Computed values

tetragonal RbBa₂Cr₂Cl₁₁ [I4/mmm] was studied in r2SCAN+U+rVV10, where its net magnetization equals 0.00 μ_B/atom.